Within r2SCAN, Np(BH4)3 in Fm-3c is found to have a magnetic moment of 4.0 μB per formula unit.